Compound & Symmetry & System & Functional & Binding energy with respect to the top of the valence band [eV] & Core-level shift [eV] & Initial-state shift [eV] & Final-state contribution to the core-level shift [eV] \\
\hline
MgB4 & Pnma, orthorhombic & B 1s XPS peak, reference: ZrB2, in space group 191 & r²SCAN & 188.18 & 0.28 & -0.12 & 0.40 \\